At the rev-vdW-DF2 level, LiBiTe2 [R-3m] shows a conventional cell volume (hexagonal axes, Z = 3) of 351.8 Å³.